DFT results

ClLaSe in Pnma was studied in r2SCAN+rVV10, where its D_calc equals 5.16 g/cm^3, its formation energy with respect to competing phases equals 90 meV/atom and its cohesive energy E_c equals 5.27 eV per atom.